DFT results

Q: What does GGA-PBEsol give for Co5Cu [P-6m2] (remark: another spin order may be lower)?
A: The net moment is 7.77 μB per formula unit.

Task: estimate the r²SCAN+rVV10 result for trigonal GdCuBr [P-3m1, trigonal].
Answer: total magnetic moment 0.00 μB per formula unit